First-principles data

Q: What does r2SCAN+rVV10 give for Tl4Pu3ZrS8 (R-3m)?
A: The calculated fundamental gap including spin–orbit effects is 0.00 eV.